We ran PBE+U on Ca₃Co₂O₁₄Si₄ (space group Cm) and found that its cell volume V is 636.2 Å³ and its number of formula units Z is 2.

When AgIr₂La₆ (space group P-31m) is calculated with r2SCAN meta-GGA, the cell volume V is 323.6 Å³ and the number of formula units Z is 1.

We ran r²SCAN+rVV10 on F₇GaPb (space group P2₁/c) and found that its cell volume V is 441.4 Å³, its number of atoms in the cell is 36 and its volume per atom is 12.26 Å³.

We ran r2SCAN meta-GGA on wurtz-kesterite Ag₂S₄SiZn and found that its cell volume V is 333.6 Å³, its number of formula units Z is 2 and its volume per atom is 20.85 Å³.